Simulation summary

Compound; Symmetry; Method; Result
tetragonal HfS (hafnium monosulfide); I4_1md, no. 109; Hartree-Fock; "cell volume V 147.5 Å³; number of atoms in the cell 8"
PdS; P42/mmc; r2SCAN+rVV10; "unit cell volume 74.45 Å³; number of atoms in the cell 4"
CsCl-type CoFe; -; PBE; "cell volume V 22.94 Å³; number of formula units Z 1"
CsPb; C2/c; PBE; "volume of the conventional unit cell (Z = 16) 1712 Å³; volume per atom 53.50 Å³"
tetragonal Ba2FeMoO6 (barium iron molybdenum oxide); P4/mmm, no. 123; PET-OMat-S (machine-learned potential); "conventional cell volume 136.8 Å³; number of atoms in the cell 10"
tetragonal In3NAs2; I-4m2, no. 119; LDA; "conventional cell volume 269.2 Å³; number of formula units Z 2"
orthorhombic Ta6VFe; Pmmm, no. 47; r2SCAN; "unit cell volume 132.5 Å³; number of formula units Z 1"
monoclinic Ba2HfPoO6; C2/m, no. 12; PBEsol; "unit cell volume (Z = 2) 310.2 Å³; volume per atom 15.51 Å³"
tetragonal LaFeSi; P4/nmm, no. 129; PET-OMat-S (machine-learned potential); "unit cell volume 121.5 Å³; number of formula units Z 2"
hexagonal BaTiO3; P63/mmc; r2SCAN; unit-cell volume (30 atoms) 396.3 Å³
Ti2Nb3C5; Immm; r2SCAN; "unit cell volume 216.6 Å³; number of formula units Z 2"
PrZnSbO; P4/nmm; r2SCAN; volume of the unit cell (8 atoms) 169.4 Å³